Computed values

1. Sc2O2Te in I4/mmm: DFT-PBE unit-cell volume (Z = 2) 165.2 Å³, volume per atom 16.52 Å³